Within DFT-r2SCAN, Rb$_{2}$PdS$_{2}$ [Immm] is found to have a cell volume (Z = 2) of 264.9 Å³.